DFT results

Calculations on MgAgAsO4 [Cmcm] with r²SCAN+D3(BJ) yield an E$_{form}$ of -1.7 eV per atom. Calculations on chalcopyrite zinc germanium arsenide [I$\bar{4}$2d] with r²SCAN yield a dimensionless Fröhlich coupling strength for electrons of 0.032, an e⁻ polaron binding energy of 1.1 meV, a conduction-band polaron mass of 0.044 m₀, a hole Fröhlich parameter α$_{h}$ of 0.074, a stabilisation energy of the hole polaron of 2.4 meV and an average energy of the polar longitudinal-optic modes of 33 meV. With r²SCAN+rVV10 with HSE06 band edges, we obtain for an O interstitial in WO(P$_{2}$O$_{7}$) [C2/m] (optimal growth conditions for forming the defect) a formation energy with the Fermi level at midgap of 2.44 eV. Calculations on Hf$_{2}$Mn [C2/m] with r²SCAN + SOC yield a μ$_{orb}$ of Mn (spins ∥ b) of -0.037 μB. Calculations on InGaWO6 [P-31c] (at 300 K) with r²SCAN yield an a-axis lattice thermal conductivity of 6.7 W m-1 K-1, a lattice thermal conductivity κ$_{l}$ in the b direction of 6.7 W m-1 K-1 and a lattice thermal conductivity κ$_{l}$ in the c direction of 6.0 W m-1 K-1. With r²SCAN, we obtain for La$_{2}$Pd$_{2}$Si$_{3}$ [Cmcm] an EFG tensor eigenvalue V$_{zz}$ for Pd of -2.72 ×10²¹ V/m², a η$_{Q}$(Pd) of 0.77, a magnitude of C$_{Q}$(Pd) of 43.5 MHz and a position of the highest-frequency peak in the palladium NQR spectrum of 11.9 MHz. With HSE06, we obtain for gallium tantalate [Pnc2] an average volume per atom of 11 Å³/atom. Calculations on Zr$_{4}$Co$_{7}$Ga$_{6}$ [Im$\bar{3}$m] with r²SCAN yield a density of states at the Fermi level of 0.55 per eV per atom. Calculations on BaPaNbO$_{6}$ [P$\bar{3}$1c] with r²SCAN yield an average QTAIM atomic volume of Ba of 26.4 Å^3, an average QTAIM atomic volume of Pa of 16.4 Å^3, an average QTAIM atomic volume of Nb of 9.1 Å^3 and an average QTAIM atomic volume of O of 17.1 Å^3. With r²SCAN, we obtain for strontium nitride fluoride [I4$_{1}$/amd] a conduction-band effective mass of 0.34 m₀. Calculations on HgMnBr$_{6}$ [C2/m] with PBEsol+DMFT yield a largest paramagnetic-state d-shell local moment at long times of 3.433 μB and a largest instantaneous d-shell magnetic moment of 3.634 μB. Calculations on rock-salt GeSe [Fm-3m] with HSE06 + SOC yield a thermopower S (undoped, T = 300 K) of 146 μV/K, a thermopower S (undoped, T = 600 K) of 87 μV/K and a thermopower S (undoped, T = 900 K) of 59 μV/K. Calculations on NbMoS4 [R3m] (1 + 1 superlattice) with HSE06+D3(BJ) yield a DOS near E$_{F}$ (about ±0.4 eV) of 0.305 states/eV per atom. Calculations on Ca$_{3}$Ge$_{2}$As$_{4}$ (100) [P2$_{1}$/c] (outermost layer Ca (out of CaGe), subsurface a half layer of As, As, Ge (out of CaGe) and 2 Ca) with r²SCAN yield a mean in-plane tensile surface stress of 0.0 N/m. Calculations on MoGe2 [Pnma] (at 600 K) with r²SCAN (remark: metallic, and in good metals electrons carry most of the heat; the lattice part leaves out scattering by electrons, so may be too high) yield an a-axis lattice thermal conductivity of 8.1 W m-1 K-1, a lattice thermal conductivity κ$_{l}$ in the b direction of 9.0 W m-1 K-1 and a lattice thermal conductivity κ$_{l}$ in the c direction of 7.3 W m-1 K-1. With r²SCAN+rVV10, we obtain for C8H6ClI [P1] a conduction-band effective mass of 3.60 m₀. Calculations on W3Mo [Pm-3n] with MS-B86bl yield an E$_{form}$ of 0.1 eV per atom. With LDA, we obtain for HfMn$_{2}$Al$_{5}$ [I4/mmm] (remark: doubtful: it includes the strain energy of another functional's geometry) an E$_{form}$ of -0.3 eV per atom. Calculations on SnHgS$_{2}$ [P$\bar{3}$m1] with rSCAN yield a calculated min. direct gap of 0.755 eV. Calculations on the (103) surface of YIr2Ga2 [P4/nmm] with r²SCAN yield an E$_{surf}$ of 1.5 J m⁻². Calculations on BaAg$_{2}$Te$_{2}$ [P$\bar{3}$m1] with MS2 yield an E$_{form}$ of -0.8 eV per atom. With r²SCAN, we obtain for HfS2 [P21/m] a shear elastic modulus of 43.2 GPa, a tensile modulus of 111 GPa, a Poisson ratio of 0.28, a density of 6.68 g/cm³, an incompressibility K of 84.3 GPa and a universal anisotropy factor A$_{U}$ of 0.79. In the lab, HfS2 (P-3m1) shows a density of 6.03 g/cm³ and a bulk modulus of 31.9 GPa. With GW (G0W0@r²SCAN), we obtain for MgCd$_{3}$Te$_{4}$ [Amm2] a calculated E$_{g}$^dir of 2.21 eV, a VBM quasiparticle weight Z of 0.78, a Z$_{CBM}$ of 0.80, a calculated band gap including spin-orbit coupling of 1.96 eV and a calculated smallest same-k valence-to-conduction gap with SOC of 1.96 eV. Calculations on conduction-band electrons in InGa$_{2}$AlO$_{6}$ [C2/c] with HSE06 + SOC yield a thermoelectric power (TEP) at 300 K with doping of 1e+18 per cubic centimetre of -338 μV/K, a thermoelectric power (TEP) at 300 K with doping of 1e+19 per cubic centimetre of -156 μV/K and a thermoelectric power (TEP) at 300 K with doping of 1e+20 per cubic centimetre of -43 μV/K. Calculations on Rh$_{3}$PdPt$_{12}$ [P4/mmm] with r²SCAN yield a ⟨q$_{Bader}$⟩(Rh) of 0.30 e, a ⟨q$_{Bader}$⟩(Pd) of 0.17 e and a ⟨q$_{Bader}$⟩(Pt) of -0.09 e. With r²SCAN, we obtain for Sc3Ni3Al [Cmcm] an Im ε$_{inter}$ at ħω = 3 eV of 12 and an Im ε$_{inter}$ at ħω = 5 eV of 6.4. With r²SCAN, we obtain for HfTaIr6 [P4/mmm] (remark: metallic, and in good metals electrons carry most of the heat) a B/G of 1.62, a longitudinal acoustic velocity of 5.33 km s⁻¹, a shear-wave speed c$_{s}$ of 3.10 km s⁻¹, a mean sound speed of 3.44 km s⁻¹, a characteristic Debye temperature Θ of 415 K and a κ$_{ph}$,min of 1.1 W m-1 K-1. Calculations on SbOBr [C2/m] with r²SCAN+rVV10 yield an EFG tensor eigenvalue V$_{zz}$ for Sb of -32.4 ×10²¹ V/m², a η$_{Q}$(Sb) of 0.08, a magnitude of C$_{Q}$(Sb) of 425 MHz, a position of the highest-frequency peak in the antimony NQR spectrum of 127 MHz, an EFG tensor eigenvalue V$_{zz}$ for O of -7.85 ×10²¹ V/m² and a η$_{Q}$(O) of 0.32. Calculations on LaFe$_{2}$Br$_{8}$ [Cm] with r²SCAN+U+rVV10 yield an E$_{form}$ of -1.2 eV per atom. With r²SCAN, we obtain for AuSbO$_{4}$ [Cc] a per-atom electron population of the occupied O(2p) states of 5.0 and a centre of gravity of the occupied O 2p states with respect to the top of the valence band of -3.57 eV. Calculations on GeSiO$_{4}$ [C222$_{1}$] with PBEsol yield a K$_{0}$ of 17 GPa. Calculations on angelellite (Fe$_{4}$O$_{3}$(AsO$_{4}$)$_{2}$) with HSE06 yield a calculated E$_{gap}$ of 3.4 eV.